Computed values

KNpH2Br8 in P-1, no. 2 | r²SCAN+rVV10 | ΔE_hull 41 meV atom⁻¹ | E_coh per atom 2.94 eV per atom | ρ 4.03 g/cm^3 | formation energy per atom including spin-orbit coupling -1.082 eV per atom
Eu2SI2 in R-3m, no. 166 | r²SCAN+rVV10 | ΔE_hull 44 meV atom⁻¹ | E_coh per atom 4.22 eV per atom | ρ 5.67 g/cm^3 | formation energy per atom including spin-orbit coupling -2.056 eV per atom
AgHgAt2 in P-1, no. 2 | r²SCAN+rVV10 | ΔE_hull 4 meV atom⁻¹ | ρ 8.47 g/cm^3 | formation energy per atom including spin-orbit coupling -0.105 eV per atom
Sr3EuRhO6 in R-3c, no. 167 | r²SCAN | ΔE_hull 0.0 meV atom⁻¹ | E_coh per atom 5.38 eV per atom | ρ 6.42 g/cm^3
Rb3K4AgCl8 in C2/m, no. 12 | r²SCAN+rVV10 | ΔE_hull 43 meV atom⁻¹ | E_coh per atom 3.28 eV per atom | ρ 2.72 g/cm^3
LaTi3O7 in P21/m | r²SCAN+U | ΔE_hull 12 meV atom⁻¹ | ρ 4.96 g/cm^3
TlMoO2(PO4) in Fddd, no. 70 | r²SCAN | ΔE_hull 0.0 meV atom⁻¹ | E_coh per atom 5.20 eV per atom | ρ 5.25 g/cm^3 | formation energy per atom including spin-orbit coupling -2.046 eV per atom
NaAgSnCl4 in Imma | r²SCAN+rVV10 | ΔE_hull 62 meV atom⁻¹ | E_coh per atom 3.13 eV per atom | ρ 3.49 g/cm^3 | formation energy per atom including spin-orbit coupling -1.264 eV per atom